Calculated properties

| Crystal | Space group | System | Theory | Remark | Result |
|---|---|---|---|---|---|
| BaLaPd2 intermetallic | P4/mmm, no. 123 | - | DFT (PBEsol) | - | lowest optical phonon frequency at Γ (imaginary shown as negative) 43.62 cm^-1; e-ph resistivity at room temperature (I ∥ ab) 25.39 uOhm cm; c-axis electron-phonon resistivity at room temperature 41.67 uOhm cm; e-ph coupling constant 0.431; electron mean free path at room temperature 6.254 nm |
| K3Zn(NO3)Cl4 | Pnma, no. 62 | - | DFT (r2SCAN) | - | phonon free energy at 50 K 51 meV per atom; phonon free energy at 100 K 46 meV per atom; phonon free energy at 200 K 24 meV per atom; phonon free energy at 298 K -8 meV per atom; phonon free energy at 600 K -143 meV per atom; phonon free energy at 1000 K -378 meV per atom |
| Ba3BP3O12 | Ibca, no. 73 | - | hybrid DFT (HSE06) | - | calculated energy gap 6.88 eV |
| barium strontium antimonide Ba8SrSb6 | R-3, no. 148 | - | r2SCAN+rVV10 and r2SCAN | - | average energy of the polar longitudinal-optic modes 16 meV |
| tin sesquisulfide (001) (Pnma)/GST124 (0001) (R-3m) junction | - | - | r2SCAN+rVV10 with HSE06 band edges | - | valence band offset ΔE_v (positive if lower in the substrate) -0.702 eV |
| RuZn | P4/nmm | - | DFT (r2SCAN) | - | Ru-4d N(E_F) per eV per Ru atom 0.63; Zn-3d N(E_F) per eV per Zn atom 0.004 |
| LaMgCu2Si2 | P-3m1 | - | DFT (r2SCAN) | - | 400–700 nm absorption cross section per volume of a sphere in water in the small-particle limit 14 μm²/μm³; 700–1350 nm absorption cross section per volume of a sphere in water in the small-particle limit 7.5 μm²/μm³ |
| cesium bismuth selenide CsBi3Se5 | Pnma, no. 62 | - | r2SCAN+rVV10 | - | E_form -0.68 eV per atom |
| ordered Mg0.5Cd0.5O | I-42d, no. 122 | - | hybrid DFT (HSE06) | - | calculated lowest direct band-gap energy E_dir 2.662 eV |
| CrPSe2S2 | C2/m, no. 12 | - | r2SCAN+rVV10 | - | average Cr vibrational frequency ω_av 230 cm^-1; average P vibrational frequency ω_av 383 cm^-1; average Se vibrational frequency ω_av 157 cm^-1; average S vibrational frequency ω_av 249 cm^-1 |
| gold indium telluride AuInTe2 | I-42m, no. 121 | free carriers (electrons) | HSE06 + SOC | - | maximum PF/τ at room temperature 5.5 ×10¹⁰ W/(m K² s); maximum PF/τ at 600 K 18 ×10¹⁰ W/(m K² s); maximum PF/τ at 900 K 32 ×10¹⁰ W/(m K² s) |
| Ca2CuF6 | Cmce | at 300 K | DFT (r2SCAN) | - | lattice heat conductivity 3.6 W/(m·K); lattice thermal conductivity κ_pure of isotopically pure material 3.6 W/(m·K); lattice thermal conductivity κ_L for 100 nm grains 2.8 W/(m·K); thermal diffusivity due to phonons 1.3 mm²/s; C_V 2.78 MJ/(m³ K); anharmonic linewidth/frequency (heat-capacity-weighted, %) 3.5 |
| yttrium cobalt arsenide YCo4As2 | P4_2/mnm, no. 136 | - | DFT (r2SCAN) | - | principal EFG component V_zz at the As site -5.73 ×10²¹ V/m²; As-site field-gradient asymmetry parameter 0.91; magnitude of the As quadrupole coupling constant 43.1 MHz; highest-frequency As NQR line 24.3 MHz |
| BaAgGa6 intermetallic | P4/mmm, no. 123 | - | DFT (r2SCAN) | - | calculated energy gap 0.00 eV |
| zinc sulfide (110) (F-43m)/distrontium silicide (100) (Pnma) junction | - | - | r2SCAN+rVV10 with HSE06 band edges | - | valence band offset ΔE_v (positive if lower in the substrate) -2.00 eV; conduction band offset ΔE_c (positive if lower in the substrate) 0.61 eV |
| Mn3Al5 intermetallic | I4/mmm, no. 139 | (001) surface plane, terminated by 2 Al over 2 Mn | DFT (r2SCAN) | - | E_vac − E_F 4.33 eV |
| neodymium bromide NdBr3 | Cmcm, no. 63 | two-dimensional (2D) nanosheet, 2 layers thick | PET-OMat-S+D3(BJ) (machine-learned potential) | - | cleavage energy 0.26 J/m² |
| spinel Li2ZnMn3O8 | - | - | r2SCAN+U | - | ⟨q_Bader⟩(Li) 0.90 e; ⟨q_Bader⟩(Zn) 1.38 e; ⟨q_Bader⟩(Mn) 2.00 e; ⟨q_Bader⟩(O) -1.15 e |
| Tl2PbBr4 | Pbam | - | r2SCAN + SOC | - | r2SCAN band gap with spin-orbit coupling 2.51 eV |
| Ta2V3 intermetallic | Fmmm, no. 69 | at p = 8 GPa | DFT (r2SCAN) | - | unit cell dimension a 3.135 Å; lattice parameter b 4.488 Å; cell parameter along the c axis 20.87 Å; ρ 11.64 g/cm³; nearest-neighbor distance averaged over all atoms 2.521 Å; shortest bond length from Ta to its first coordination sphere 2.664 Å |
| WIr5Al4 intermetallic | P4/mmm, no. 123 | - | PET-OMAD-S (machine-learned potential) | - | lowest optical phonon frequency at Γ (imaginary shown as negative) 57.72 cm^-1 |
| Ga7AlP8 | F-43m | P on Al's site | r2SCAN with HSE06 band edges | - | emission FWHM at room temperature for electron capture in charge state +2 0.30 eV |
| V2Cu3Ga8 intermetallic | I-43d, no. 220 | - | DFT (r2SCAN) | - | G 65.8 GPa; E 165 GPa; Poisson's ratio (μ) 0.25; ρ 7.06 g/cm³; bulk modulus 110 GPa; elastic anisotropy index Aᵁ 0.37 |
| lanthanum aluminum arsenide La5Al2As | I4/mcm, no. 140 | - | DFT (r2SCAN) | - | principal EFG component V_zz at the Al site -1.53 ×10²¹ V/m²; magnitude of the Al quadrupole coupling constant 5.43 MHz; highest-frequency Al NQR line 1.63 MHz; principal EFG component V_zz at the As site -8.90 ×10²¹ V/m²; As-site field-gradient asymmetry parameter 0.00 |
| Ba2CaPd4In3 | P-4m2 | - | DFT (r2SCAN) | - | ρ 7.02 g/cm³ |
| strontium scandium oxide Sr2Sc2O5 | C2/m, no. 12 | holes | r2SCAN + SOC | - | thermoelectric power (TEP) at room temperature with doping of 1e+18 per cubic centimetre 634 μV K⁻¹; thermoelectric power (TEP) at room temperature with doping of 1e+19 per cubic centimetre 437 μV K⁻¹; thermoelectric power (TEP) at room temperature with doping of 1e+20 per cubic centimetre 248 μV K⁻¹; thermoelectric power (TEP) at room temperature with doping of 1e+21 per cubic centimetre 102 μV K⁻¹ |
| BaU2O7 | I41/amd | electrons | r2SCAN + SOC | The electrons are so heavy that they may hop rather than move in bands, which the calculation assumes | maximum PF/τ at room temperature 7.8 ×10¹⁰ W/(m K² s); maximum PF/τ at 600 K 8.1 ×10¹⁰ W/(m K² s); maximum PF/τ at 900 K 6.8 ×10¹⁰ W/(m K² s) |
| scandium borate (10-11) (R-3c) with a TmAu (110) (Pm-3m) overlayer | - | - | r2SCAN+rVV10 with HSE06 band edges | this method failed a lab check: a barrier's change between two metals on one substrate; 4f levels left out | n-type barrier height 1.11 eV; p-type barrier height 5.21 eV |
| barium chromium tantalum sulfide Ba2CrTaS6 | Fm-3m, no. 225 | - | DFT (r2SCAN) | - | mean atomic volume 22.4 Å^3/atom |
| sodium iridium cadmium hydride NaIrCdH6 | F-43m, no. 216 | - | DFT (r2SCAN) | - | ⟨q_Bader⟩(Na) 0.85 e; ⟨q_Bader⟩(Ir) -0.03 e; ⟨q_Bader⟩(Cd) 1.02 e; ⟨q_Bader⟩(H) -0.31 e |
| Zn2ScAsO6 | C2/c, no. 15 | - | DFT (r2SCAN) | - | max. polar LO freq. 754 cm^-1 |
| Ag2Zr(PO4)2 | P-3, no. 147 | - | BSE on r2SCAN | - | O K-edge XLD 0.76 Mb; Bethe-Salpeter exciton binding energy E_b of the first O 1s absorption peak 1.4 eV |